At the DFT (r2SCAN) level, Pu2TcIn (space group P4/mmm) shows a volume of 22.8 Å³/atom. At the DFT (r2SCAN) level, BiO₁₂Pa₃Tl₄ (space group Im-3m, No. 229) shows a volume of 16.3 Å³/atom.